Within DFT-HSE06, double perovskite Sr2LuRuO6 is found to have a calculated SOC-corrected band gap of 2.32 eV.
tetragonal ordered In0.25Al0.75Sb (space group I-42m) (+1% biaxial strain parallel to (100)) was studied in DFT-r2SCAN, where its lowest Γ-point phonon frequency excluding acoustic modes (imaginary reported as negative) equals 60.81 1/cm, its direction-averaged optical dielectric constant equals 11.22 and its mean long-wavelength refractive index equals 3.349.
IrPCl2 (space group P3m1) was studied in r2SCAN+rVV10, where its avg. Bader charge (Ir) equals 0.16 e, its avg. Bader charge (P) equals 0.89 e and its avg. Bader charge (Cl) equals -0.53 e.
A Mo atom occupying a vanadium lattice site (Mo_V) in orthorhombic AgVO3·H2O (space group Pnma) was studied in r2SCAN+rVV10 with HSE06 band edges, where its unpaired electron count at charge +1 equals 0.00 and its unpaired electron count at charge 0 equals 1.
La6BiAs5 (space group C2/m) was studied in r2SCAN+rVV10, where its elastic constant C46 equals 18.1 GPa.
Within DFT-HSE06, triclinic K2LiV5O14·5H2O (space group P-1) is found to have a calculated E_gap of 3.73 eV.
Within DFT-PBEsol, Y2CS (space group R3m) is found to have a K_0 of 111 GPa.
Within DFT-r2SCAN, monoclinic Sr2LaSbO6 (space group P2_1/c) is found to have an E_hull of 0.0 meV atom⁻¹, a cohesive energy per atom of 5.56 eV per atom, a crystal density of 5.85 g/cm3 and a heat of formation with spin-orbit effects included of -2.848 eV per atom. In the lab, Sr2LaSbO6 (cubic, Fm-3m) shows a density of 5.91 g/cm³.
The 193Ir Mössbauer spectrum of Zr4Ru3Ir (space group Pmmm) was studied in DFT-r2SCAN, where its Ir isomer shift δ (vs. Ir metal) equals 1.56 mm/s.
Within DFT-r2SCAN, Ba3RhSe5 (space group P21) is found to have a net magnetization of 0.00 μB/atom.
rhombohedral nickel manganese telluride (NiMnTe6) (space group R-3) was studied in DFT-r2SCAN, where its Ni 3d orbital occupancy per atom equals 8.8, its occupied Ni 3d band centre relative to E_F equals -2.52 eV, its Mn 3d orbital occupancy per atom equals 5.6, its occupied Mn 3d band centre relative to E_F equals -3.29 eV, its Te 5s orbital occupancy per atom equals 1.9 and its occupied Te 5s band centre relative to E_F equals -11.55 eV.
Within rev-vdW-DF2, rhombohedral Ge2O3H2 (space group R-3) is found to have a hole eff. mass (directional harmonic avg.) of 2.685 m_e and a median of the energy distribution of optical transitions of 9.423 eV.
K2Zn2(SO4)3 (space group P213) was studied in r2SCAN shifted to the HSE06 gap, where its optical absorption edge at 10 μm⁻¹ (direct transitions only) equals 8.49 eV, its 589 nm absorption coefficient due to k-conserving transitions equals 0.00 per μm and its η_max of an ideal 0.5 μm thick solar cell (direct transitions only) equals 0.0 %.
Within DFT-r2SCAN, tetragonal Mg-Zn-Sn compound Mg5ZnSn (space group P4/mmm) is found to have a mean atomic volume of 21.7 Å^3/atom.
tetragonal Ca-Zn-In-Ga compound Ca2Zn4InGa3 (space group P-4m2) was studied in DFT-r2SCAN, where its formation enthalpy equals -0.38 eV per atom.
Within rev-vdW-DF2, cubic CS2 (space group Pa-3) is found to have a mean atomic volume of 26.0 Å^3/atom.
Within DFT-PBEsol, monoclinic In3GaAsSb3 (space group Pm) (lattice parameters set to In3GaPSb3 values) is found to have a lowest Γ-point phonon frequency excluding acoustic modes (imaginary reported as negative) of 24.14 1/cm.
Within DFT-r2SCAN, orthorhombic Ba-Ag-Zn-In compound BaAg2ZnIn (space group Imm2) is found to have a width of the hyperbolic frequency range of 0.00 eV and an interband ε_2 averaged over 800–2500 nm of 37.
tetragonal Fe-Ni-Rh compound FeNiRh2 (space group P4/mmm) was studied in DFT-r2SCAN, where its rhodium electric field gradient (V_zz) equals -0.40 ×10²¹ V/m² and its quadrupole asymmetry parameter for rhodium equals 0.73.
Within r2SCAN+U, triclinic Ca3V2Si3O12 (space group P-1) is found to have an elastic constant C24 of 2.6 GPa, an elastic constant C25 of -1.2 GPa, an elastic constant C26 of 3.9 GPa, an elastic constant C34 of -4.4 GPa, an elastic constant C35 of 3.5 GPa and an elastic constant C36 of -1.3 GPa.
tetragonal Ti-Ir-Rh-In compound TiIrRhIn (space group I-4m2) was studied in SCAN+rVV10, where its mean atomic volume equals 15.2 Å^3/atom.
rhombohedral sodium lead indium chloride (NaPb2InCl6) (space group R3) was studied in r2SCAN+rVV10, where its density of states effective mass for electrons equals 7.0 m_e, its effective density of states in the conduction band at 300 K equals 4.7e+20 cm⁻³, its energy of the next conduction band above the lowest one equals 0.48 eV, its hole effective mass equals 3.2 m_e, its density-of-states mass m_d* for holes equals 3.2 m_e and its 300 K effective density of valence-band states N_V equals 1.5e+20 cm⁻³.
Within BEEF-vdW, cristobalite-type GeO2 (space group P4_12_12) (remark: without LO-TO splitting) is found to have an ω_max(Γ) of 873 1/cm. As measured, GeO2 (rutile, P42/mnm) has a highest zone-centre phonon of 870 cm⁻¹ (B2g Raman).
Within DFT-r2SCAN, tetragonal yttrium cobalt antimonide (YCo2Sb2) (space group P4/nmm) is found to have a real permittivity ε′ at 633 nm of 2.5 and an imaginary part of the dielectric function at 633 nm of 15.
A (101) slab of monoclinic Mg2Sn2As3P (space group C2) was studied in r2SCAN+rVV10, where its surface energy σ equals 0.83 J/m2.
Within DFT-r2SCAN, rhombohedral Zr-Ir-Cu compound Zr4IrCu3 (space group R-3m) is found to have a N(E_F) with SOC of 0.82 per eV per atom and an atomization energy per atom with SOC of 5.41 eV per atom.
Within DFT-r2SCAN, ScV3O9 (space group C2/c) is found to have a constant-volume specific heat capacity at 298 K of 0.685 J/(g K).
Within r2SCAN+rVV10, tetragonal barium ruthenium arsenide (BaRuAs) (space group P4/nmm) is found to have a Ba 5p orbital occupancy per atom of 6.0, an occupied Ba 5p band centre relative to E_F of -14.12 eV, a Ru 4d orbital occupancy per atom of 7.6, an occupied Ru 4d band centre relative to E_F of -2.38 eV, an As 4s orbital occupancy per atom of 1.6 and an occupied As 4s band centre relative to E_F of -11.61 eV.
Within DFT-r2SCAN, the Mössbauer signal from 193Ir nuclei in tetragonal Mg-Cr-Ir compound MgCrIr2 (space group P4/mmm) is found to have an Ir isomer shift δ (vs. Ir metal) of 0.42 mm/s.
monoclinic Ba2Cu(PO4)2 (space group C2/m) (T = 600 K) was studied in DFT-r2SCAN, where its frequency at which the normalised accumulated lattice thermal conductivity for 100 nm crystallites reaches 50% equals 58 1/cm and its frequency at which the normalised accumulated lattice thermal conductivity for 100 nm crystallites reaches 90% equals 334 1/cm.
Within r2SCAN+rVV10 with HSE06 band edges, a La atom occupying a Hg lattice site (La_Hg) in tetragonal mercury beryllium telluride (HgBeTe2) (space group I-42d) (remark: further charges may be stable) is found to have an ε(1+/1−) − E_v of 1.27 eV and an E_c − ε(1+/1−) of 0.63 eV.
Within DFT-r2SCAN, hexagonal lanthanum palladium gold germanide (La2PdAuGe2) (space group P-6m2) is found to have an Au 5d orbital occupancy per atom of 9.5, an occupied Au 5d band centre relative to E_F of -4.98 eV, a Ge 4s orbital occupancy per atom of 1.4, an occupied Ge 4s band centre relative to E_F of -8.30 eV, a Ge 4p orbital occupancy per atom of 3.1 and an occupied Ge 4p band centre relative to E_F of -2.02 eV.